trigonal VZrS₂Se₂ (space group P-3m1), under 1 GPa / rev-vdW-DF2 / relative volume variation: -2.825 %
trigonal Zr₂CuAsP (space group P3m1), under 5 GPa / r2SCAN / relative volume variation: -3.337 %